First-principles data

| Compound | Space group | Functional | Result |
|---|---|---|---|
| CsPaAs$_{2}$O$_{8}$ | P-3m1, no. 164 | DFT (r2SCAN) | As 4s electron count per atom (filled states) 0.5; arsenic 4s band centre (filled states only, valence band top at zero) -8.03 eV; As 4p electron count per atom (filled states) 1.2; arsenic 4p band centre (filled states only, valence band top at zero) -4.31 eV; O 2p electron count per atom (filled states) 4.8; oxygen 2p band centre (filled states only, valence band top at zero) -2.13 eV |
| Ga$_{6}$ZrY | P4/mmm, no. 123 | DFT (r2SCAN) | Ga 4p electron count per atom (filled states) 1.9; mean energy of the filled gallium 4p states measured from the Fermi level -3.74 eV |
| C$_{10}$H$_{26}$Cl$_{2}$N$_{6}$NiO$_{8}$ | P-1, no. 2 | r²SCAN+rVV10 | N 2p electron count per atom (filled states) 3.5; nitrogen 2p band centre (filled states only, valence band top at zero) -5.00 eV; H 1s electron count per atom (filled states) 0.5; hydrogen 1s band centre (filled states only, valence band top at zero) -6.73 eV; Ni 3d electron count per atom (filled states) 8.2; nickel 3d band centre (filled states only, valence band top at zero) -0.98 eV |
| C$_{11}$H$_{14}$BrNO$_{3}$S | P-1, no. 2 | r²SCAN+rVV10 | C 2p electron count per atom (filled states) 2.9; carbon 2p band centre (filled states only, valence band top at zero) -4.26 eV; H 1s electron count per atom (filled states) 0.7; hydrogen 1s band centre (filled states only, valence band top at zero) -5.24 eV; O 2p electron count per atom (filled states) 4.7; oxygen 2p band centre (filled states only, valence band top at zero) -3.19 eV |
| GaCu$_{2}$La | R-3m, no. 166 | DFT (r2SCAN) | La 5d electron count per atom (filled states) 2.2; mean energy of the filled lanthanum 5d states measured from the Fermi level -2.08 eV; La 4f electron count per atom (filled states) 0.2; mean energy of the filled lanthanum 4f states measured from the Fermi level -1.88 eV; Cu 3d electron count per atom (filled states) 9.7; mean energy of the filled copper 3d states measured from the Fermi level -3.41 eV |
| Ru$_{4}$NiZr$_{5}$ | P4/mmm, no. 123 | DFT (r2SCAN) | Zr 4d electron count per atom (filled states) 2.9; mean energy of the filled zirconium 4d states measured from the Fermi level -2.84 eV; Ni 3d electron count per atom (filled states) 8.7; mean energy of the filled nickel 3d states measured from the Fermi level -2.57 eV; Ru 4d electron count per atom (filled states) 7.4; mean energy of the filled ruthenium 4d states measured from the Fermi level -2.80 eV |
| AuYb$_{3}$O$_{6}$ | P-1, no. 2 | DFT (r2SCAN) | O 2p electron count per atom (filled states) 4.9; oxygen 2p band centre (filled states only, valence band top at zero) -2.74 eV |
| SnPt$_{4}$La$_{6}$ | Cmcm, no. 63 | DFT (r2SCAN) | Sn 5s electron count per atom (filled states) 1.4; mean energy of the filled tin 5s states measured from the Fermi level -6.88 eV; Sn 5p electron count per atom (filled states) 3.0; mean energy of the filled tin 5p states measured from the Fermi level -1.39 eV |
| RbNF$_{6}$ | R-3, no. 148 | DFT (r2SCAN) | Rb 4p electron count per atom (filled states) 6.0; rubidium 4p band centre (filled states only, valence band top at zero) -6.38 eV; N 2p electron count per atom (filled states) 2.0; nitrogen 2p band centre (filled states only, valence band top at zero) -6.97 eV; F 2p electron count per atom (filled states) 5.2; fluorine 2p band centre (filled states only, valence band top at zero) -1.63 eV |
| C5H4CuN3O | Pnma | r²SCAN+rVV10 | Cu 3d electron count per atom (filled states) 9.6; copper 3d band centre (filled states only, valence band top at zero) -1.02 eV; C 2p electron count per atom (filled states) 2.3; carbon 2p band centre (filled states only, valence band top at zero) -6.54 eV; O 2p electron count per atom (filled states) 4.6; oxygen 2p band centre (filled states only, valence band top at zero) -5.73 eV |
| Pb5SeS4 | I4/mmm | r²SCAN+rVV10 | Pb 6s electron count per atom (filled states) 1.9; lead 6s band centre (filled states only, valence band top at zero) -7.53 eV; Pb 6p electron count per atom (filled states) 1.5; Se 4p electron count per atom (filled states) 4.6; selenium 4p band centre (filled states only, valence band top at zero) -2.69 eV; S 3p electron count per atom (filled states) 4.7 |
| BiGa$_{2}$Ba$_{5}$ | I4/mcm, no. 140 | DFT (r2SCAN) | Bi 6s electron count per atom (filled states) 1.9; mean energy of the filled bismuth 6s states measured from the Fermi level -10.45 eV; Bi 6p electron count per atom (filled states) 4.9; mean energy of the filled bismuth 6p states measured from the Fermi level -2.03 eV |